orthorhombic Ca1 Sr5 (Amm2, #38) by r²SCAN → E_hull 0.0 meV atom⁻¹, crystal binding energy relative to isolated atoms 1.87 eV per atom, D(E_F) 0.48 per eV per atom, band-structure Sommerfeld coefficient γ_band 6.84 mJ/(mol K²), crystallographic density D_x 2.45 g/cm3
orthorhombic Cu2 Sc1 Y3 (Pmc2₁, #26) by r²SCAN → E_hull 84 meV atom⁻¹, crystal binding energy relative to isolated atoms 4.12 eV per atom, D(E_F) 0.71 per eV per atom, band-structure Sommerfeld coefficient γ_band 10.02 mJ/(mol K²), crystallographic density D_x 5.00 g/cm3
monoclinic Mn1 Te6 Tl2 V2 (C2/m, #12) by r2SCAN+rVV10 → E_hull 63 meV atom⁻¹, crystal binding energy relative to isolated atoms 3.44 eV per atom, D(E_F) 0.39 per eV per atom, band-structure Sommerfeld coefficient γ_band 10.2 mJ/(mol K²), crystallographic density D_x 6.79 g/cm3, formation energy with SOC -0.414 eV per atom
orthorhombic As2 I2 Rb5 (Cmce, #64) by r2SCAN+rVV10 → E_hull 14 meV atom⁻¹, crystal binding energy relative to isolated atoms 2.51 eV per atom, D(E_F) 0.63 per eV per atom, band-structure Sommerfeld coefficient γ_band 13.23 mJ/(mol K²), crystallographic density D_x 3.75 g/cm3, formation energy with SOC -1.036 eV per atom